## Hf2PtSe6 (hafnium platinum selenide) [R-3]
LDA results
ΔHf: -0.95 eV atom⁻¹